r²SCAN+rVV10 predicts that GeTeS (I212121) has a volume of the conventional unit cell (Z = 4) of 349.9 Å³ and a volume per atom of 29.16 Å³. DFT-r2SCAN predicts that ZnCd3Zr4Bi4 (I4mm) has a volume of the conventional unit cell (24 atoms) of 592.4 Å³. DFT (LDA) gives Ga3PAs2 (P3m1) a volume of the conventional unit cell of 254.9 Å³ and a number of formula units Z of 2. revPBE gives PtSiTi (F-43m, cubic) a volume of the conventional unit cell (12 atoms) of 208.5 Å³ and a volume per atom of 17.37 Å³.